SrAuAs2 (Cmcm) by r²SCAN → reflectivity (450 nm) 36 %, reflectivity (550 nm) 41 %, reflectivity (633 nm) 50 %, reflectivity (650 nm) 52 %
Sc2Se (Cmcm, #63) by r²SCAN → reflectivity (450 nm) 31 %, reflectivity (550 nm) 42 %, reflectivity (633 nm) 44 %, reflectivity (650 nm) 44 %